## AuCrSe$_2$ (P6$_3$/mmc), transition: Néel
r²SCAN fit to orders results
T_N^MF (total-energy mapping): 224 K
Curie–Weiss temperature Θ$_{CW}$ from exchange parameters fitted to magnetic orderings: 157 K
magnon band width W$_{mag}$ (fit to spin configurations): 57 meV
spin-wave velocity v$_{sw}$ from exchange constants fitted to different magnetic orders: 6.5 km s⁻¹

## cubic perovskite TlMnCl3 (Pm-3m), transition: Néel
r²SCAN+U fit to orders, mean field results
T_N^MF (total-energy mapping): 152 K

## β-NaFeO$_2$, transition: Néel
r²SCAN+U fit to orders results
T_N^MF (total-energy mapping): 1138 K
Curie–Weiss temperature Θ$_{CW}$ from exchange parameters fitted to magnetic orderings: -1175 K
magnon band width W$_{mag}$ (fit to spin configurations): 117 meV
spin-wave velocity v$_{sw}$ from exchange constants fitted to different magnetic orders: 35.6 km s⁻¹

## RbPdCrF$_6$ (Pmmm)
r²SCAN+U fit to orders results
T_N^MF (total-energy mapping): 644 K

## MnFeTaO$_6$ (P$\bar{4}$2$_1$m), transition: Néel
r²SCAN fit to orders, mean field results
T_N^MF (total-energy mapping): 614 K

## KSrTiOsO6 (Fddd), transition: Néel
r²SCAN+U fit to orders results
T_N^MF (total-energy mapping): 397 K
Curie–Weiss temperature Θ$_{CW}$ from exchange parameters fitted to magnetic orderings: -1078 K
magnon band width W$_{mag}$ (fit to spin configurations): 104 meV